Simulation summary

r2SCAN run on Hf3WTi2N6 in C2/m finished: unit cell volume = 256.3 Å³, number of formula units Z = 2
r2SCAN+rVV10 run on Pt2Mo-type Ni2Mo finished: unit cell volume (6 atoms) = 71.46 Å³
PET-OMat-S (machine-learned potential) run on tetragonal In2Au2ZrScMg2 in P-4m2, no. 115 finished: unit cell volume (8 atoms) = 163.6 Å³
GFN1-xTB (tight binding) run on PtAg6 in I4/mmm finished: unit cell volume (14 atoms) = 260.4 Å³
SevenNet-0 (machine-learned potential) run on CuAg3 in P63/mmc finished: unit cell volume (8 atoms) = 132.4 Å³, volume per atom = 16.55 Å³
r2SCAN+rVV10 run on tetragonal CeNaKBr6 in P4_2nm, no. 102 finished: unit cell volume (Z = 2) = 652.0 Å³
HSE06 run on Rb2SnZn2Te4 in C2/m finished: unit cell volume (18 atoms) = 626.6 Å³, volume per atom = 34.81 Å³
r2SCAN run on tetragonal In5La in P4/mmm, no. 123 finished: unit cell volume (12 atoms) = 322.6 Å³, volume per atom = 26.88 Å³
PBE run on Ti4NiCu3Al4 in Pm finished: unit cell volume = 175.5 Å³, number of atoms in the cell = 12
PBEsol run on trigonal GaInAs2 in P3m1, no. 156 finished: unit cell volume = 101.8 Å³, number of formula units Z = 1
r2SCAN run on tetragonal TaInSr2O6 in I4/m, no. 87 finished: unit cell volume (20 atoms) = 268.6 Å³
r2SCAN+D3(BJ) run on In2Fe2STe3 in P3m1 finished: unit cell volume = 233.8 Å³, number of formula units Z = 1, volume per atom = 29.23 Å³
PBEsol run on tetragonal ordered Zr0.25Ti0.75O2 in P-4m2, no. 115 finished: unit cell volume = 144.6 Å³, number of atoms in the cell = 12, volume per atom = 12.05 Å³
PET-OMat-S (machine-learned potential) run on CuAgMgSiSe2Te2 in C2 finished: unit cell volume (Z = 2) = 430.9 Å³, volume per atom = 26.93 Å³
PBEsol run on rhombohedral Y2SH4 in R-3m, no. 166 finished: unit cell volume (hexagonal axes) = 240.6 Å³, number of formula units Z = 3
PBE run on orthorhombic IrTbSi2 in Immm, no. 71 finished: unit cell volume (32 atoms) = 572.0 Å³
PBEsol run on Au8Li in I4/mmm finished: unit cell volume = 297.6 Å³, number of atoms in the cell = 18
revTPSS run on orthorhombic Na2GeBr2Cl2 in Cmmm, no. 65 finished: unit cell volume (Z = 2) = 370.2 Å³
PBE run on LiTa2CN2 in P-3m1 finished: unit cell volume (6 atoms) = 64.80 Å³, volume per atom = 10.80 Å³
r2SCAN run on orthorhombic GaYGe in Cmcm, no. 63 finished: unit cell volume (Z = 4) = 245.8 Å³
r2SCAN run on La2CdAs4 in P-4m2 finished: unit cell volume = 177.6 Å³, number of atoms in the cell = 7
PET-OMat-S (machine-learned potential) run on tetragonal AlYN2 in I4_1/amd, no. 141 finished: unit cell volume (16 atoms) = 192.0 Å³
PBEsol run on Cd2SSe in R-3m finished: unit cell volume (hexagonal axes) = 252.5 Å³, number of formula units Z = 3, volume per atom = 21.04 Å³
r2SCAN+rVV10 run on Na2LiAlF6 in Ibca finished: unit cell volume = 911.2 Å³, number of formula units Z = 8, volume per atom = 11.39 Å³